Simulation summary

* GaRhRuTi in F-43m: r²SCAN with spin–orbit coupling (remark: The undoped crystal's own electrons and holes change the coefficient by 10 μV/K or more up to 10²⁰ per cm³ at 300 K, up to 10²⁰ at 600 K and up to 10²⁰ at 900 K, and the second set's often at heavier doping and lower temperature too. Those values, of which some even have their sign reversed, hang on the overlap, and on giving electrons and holes the same relaxation time. HSE06 gives these bands a gap of 0.09 eV) thermoelectric power of the undoped crystal at 300 K with density-of-states scattering 82 uV/K, thermoelectric power of the undoped crystal at 600 K with density-of-states scattering 71 uV/K, thermoelectric power of the undoped crystal at 900 K with density-of-states scattering 66 uV/K
* As2Ge4Te7 in R-3m: r²SCAN with spin–orbit coupling (remark: The undoped crystal's own electrons and holes change the coefficient by 10 μV/K or more up to 10¹⁸ per cm³ at 300 K, up to 10¹⁹ at 600 K and up to 10²⁰ at 900 K, and the second set's often at heavier doping and lower temperature too. Those values hang on the gap, and on giving electrons and holes the same relaxation time. r2SCAN can close a real gap) thermoelectric power of the undoped crystal at 900 K with density-of-states scattering 49 uV/K